Crystal  Symmetry  System  Theory  Result
Se10Sn4V  P-3m1  -  PBEsol+DMFT  Sommerfeld parameter γ 71.55 mJ/(mol K²)
Be3(BO3)(CO3)(OH)  P1  -  a learned potential, quasi-harmonic to first order, at constant pressure, on a structure that the potential relaxed and DFT didn't  constant-pressure heat capacity at room temperature from a machine-learning potential 164 J/(mol K)
Sc3Zr  P6_3/mmc  -  r2SCAN meta-GGA  energy above the convex hull 36 meV atom⁻¹; E_coh per atom 4.41 eV atom⁻¹; density of states at the Fermi level 1.17 per eV per atom; unrenormalized Sommerfeld coefficient γ0 11.04 mJ/(mol K²); crystallographic density Dx 3.86 g/cc
Pd4Sc3Zn4  Immm  -  r2SCAN meta-GGA  energy above the convex hull 101 meV atom⁻¹; E_coh per atom 3.74 eV atom⁻¹; density of states at the Fermi level 0.51 per eV per atom; unrenormalized Sommerfeld coefficient γ0 13.2 mJ/(mol K²); crystallographic density Dx 7.22 g/cc
CaMgO7P2  P-1  -  r2SCAN meta-GGA  vibrational entropy at 50 K 9 J/(mol K); vibrational entropy at 100 K 38 J/(mol K); vibrational entropy at 200 K 109 J/(mol K); vibrational entropy at 298 K 173 J/(mol K); vibrational entropy at 600 K 319 J/(mol K); vibrational entropy at 1000 K 446 J/(mol K)
V4CrS4  I4/m  -  PBEsol+DMFT  Sommerfeld parameter γ 15.615 mJ/(mol K²)
Au5Mn2  C2/m  -  r2SCAN meta-GGA  energy above the convex hull 7 meV atom⁻¹; E_coh per atom 3.62 eV atom⁻¹; density of states at the Fermi level 0.25 per eV per atom; unrenormalized Sommerfeld coefficient γ0 4.13 mJ/(mol K²); crystallographic density Dx 15.42 g/cc; formation energy per atom including spin-orbit coupling -0.270 eV atom⁻¹
orthorhombic GeNi  Pnma  -2% [001] uniaxial strain  PBEsol+DMFT  Sommerfeld parameter γ 1.338 mJ/(mol K²)